* Th2GeSe (R-3m, No. 166): r²SCAN+rVV10 absorption cross section per unit volume of a small sphere in water from 400 to 700 nm 14 μm²/μm³, absorption cross section per unit volume of a small sphere in water from 700 to 1350 nm 16 μm²/μm³
* InSbSe (Pm), holes: r²SCAN + SOC (remark: The undoped crystal's own electrons and holes change the coefficient by 10 μV/K or more up to 10¹⁸ per cm³ at 900 K, and the second set's often at heavier doping and lower temperature too. Those values hang on the gap, and on giving electrons and holes the same relaxation time. r2SCAN usually makes a gap too narrow. HSE06 gives these bands a gap of 1.30 eV) Seebeck coefficient S at T = 300 K and doping concentration 1e+18 cm⁻³ 483 μV/K, Seebeck coefficient S at T = 300 K and doping concentration 1e+19 cm⁻³ 287 μV/K, Seebeck coefficient S at T = 300 K and doping concentration 1e+20 cm⁻³ 111 μV/K, Seebeck coefficient S at T = 300 K and doping concentration 1e+21 cm⁻³ 25 μV/K
* C28H24CoN4O10 (P-1, No. 2): r²SCAN+rVV10 shifted to the HSE06 gap calculated optical absorption onset relative to E_g 0.08 eV, energy at which direct absorption first reaches 10 per micrometre 3.38 eV, direct optical absorption coefficient α at λ = 589 nm 0.00 per μm, limiting efficiency of a 0.5-micrometre-thick solar cell based on the direct absorption spectrum 4.6 %
* Ca8Pt3Au2 (Cmmm, No. 65): DFT-r2SCAN mean Bader atomic volume of calcium 16.0 Å^3, mean Bader atomic volume of platinum 40.8 Å^3, mean Bader atomic volume of gold 50.6 Å^3
* Pb2ZnS2Se (Cmc21, No. 36), (001) in-plane biaxial strain of -1.5%, no out-of-plane cell relaxation: GW (G0W0 from r²SCAN) calculated smallest direct gap 2.043 eV
* Y4N2S3 (Pnnm, No. 58), P-on-S substitution (PS), 4g (0.3, 0.8, 0): DFT-HSE06 (remark: further charges may be stable) (-/3+) defect level above the top of the valence band 1.03 eV, (-/3+) defect level below the bottom of the conduction band 1.10 eV
* MnNi2 (Immm, No. 71): DFT-r2SCAN bulk modulus K 166 GPa
* C6H6KNaO7 (P-1, No. 2), holes in the valence band: HSE06 + SOC Seebeck coefficient S at T = 300 K and doping concentration 1e+18 cm⁻³ 744 μV/K, Seebeck coefficient S at T = 300 K and doping concentration 1e+19 cm⁻³ 545 μV/K, Seebeck coefficient S at T = 300 K and doping concentration 1e+20 cm⁻³ 346 μV/K, Seebeck coefficient S at T = 300 K and doping concentration 1e+21 cm⁻³ 134 μV/K
* NbRuIrMo (Pmmm, No. 47), keeping the NbRuIrCo lattice: DFT (LDA) density of states within about 0.2 eV of the Fermi energy 0.920 states/eV per atom, ⟨v_F⟩ 5.917 10⁵ m/s
* YCrMnSi2 (I-4m2): DFT-r2SCAN local magnetic moment on Y -0.04 μ_B, local magnetic moment on Cr -2.78 μ_B, local magnetic moment on Mn 3.35 μ_B
* Na2NpSnO6 (P21/c, No. 14): DFT-r2SCAN total magnetic moment per atom 0.00 Bohr magnetons per atom
* WCl3 (P1, No. 1): r²SCAN+U+rVV10 effective mass of electrons 11.00 m0
* CuZn2GaS4 (I-42m): DFT-HSE06 calculated smallest direct gap 2.63 eV, calculated band gap with SOC 2.62 eV
* Ni6SiAs (P4/mmm): DFT-r2SCAN nearest-neighbour spacing d(Ni–Ni) 2.45 Å, shortest Ni–Si bond length 2.45 Å, shortest Ni–As bond length 2.48 Å
* Sr2Al6O11 (Pnnm, No. 58), Sr vacancy (VSr), 4g (0.04, 0.15, 0): r²SCAN with HSE06 band edges (remark: further charges may be stable) unpaired-spin count for q = -1 1, unpaired-spin count for q = -2 0.00
* Li6Pt2Cu (R-3m, No. 166): DFT-r2SCAN nearest-neighbour spacing d(Li–Li) 2.43 Å, shortest Pt–Cu bond length 2.52 Å
* LiScSiO4 (Pnma): DFT-r2SCAN one-dimensional r.m.s. amplitude of vibration of lithium atoms at 298 K 0.131 Å, one-dimensional r.m.s. amplitude of vibration of scandium atoms at 298 K 0.065 Å, one-dimensional r.m.s. amplitude of vibration of silicon atoms at 298 K 0.063 Å, one-dimensional r.m.s. amplitude of vibration of oxygen atoms at 298 K 0.079 Å
* Tl2AgAuTe2 (P-6m2, No. 187): r²SCAN+rVV10 absorption cross section per unit volume of a small sphere in water from 400 to 700 nm 7.3 μm²/μm³, absorption cross section per unit volume of a small sphere in water from 700 to 1350 nm 1.7 μm²/μm³
* CaYCuTeSe2 (Cmcm, No. 63): r²SCAN+rVV10 calculated VBM–CBM gap 0.99 eV
* MgTiNi2Sb2 (I-42d, No. 122): r²SCAN + SOC (remark: The undoped crystal's own electrons and holes change the coefficient by 10 μV/K or more up to 10¹⁹ per cm³ at 600 K and up to 10²⁰ at 900 K, and the second set's often at heavier doping and lower temperature too. Those values hang on the gap, and on giving electrons and holes the same relaxation time. HSE06 gives these bands a gap of 0.54 eV) intrinsic σ/τ along the a axis at 300 K 0.00059 ×10¹⁸ per Ω m s, intrinsic σ/τ along the a axis at 600 K 0.13 ×10¹⁸ per Ω m s, intrinsic σ/τ along the a axis at 900 K 1.0 ×10¹⁸ per Ω m s, intrinsic c-axis conductivity normalised by the relaxation time τ at 300 K 0.00032 ×10¹⁸ per Ω m s, intrinsic c-axis conductivity normalised by the relaxation time τ at 600 K 0.084 ×10¹⁸ per Ω m s, intrinsic c-axis conductivity normalised by the relaxation time τ at 900 K 0.77 ×10¹⁸ per Ω m s
* Y6FeAl2 (P-62m, No. 189): DFT-r2SCAN width of the hyperbolic frequency range 0.00 eV, mean imaginary dielectric constant ε₂ due to interband transitions at wavelengths of 800 to 2500 nm 33
* RbFeRuCl6 (C2): r²SCAN+U+rVV10 mean atomic volume 27.6 Å3/atom
* Y2FeIr3 (P63/mmc, No. 194), double counting: fixed, kelvin: 300: r²SCAN+DMFT at 300 K with a fixed double counting relative DMFT spectral weight of the magnetic ions at the poorer gap edge (taken as 0 for no gap or a gap set by a wide band) 0.00 %
* In2S3 (Fddd), (010) surface, 8.0 Å film: DFT-PBEsol surface energy per unit area 0.33 J/m²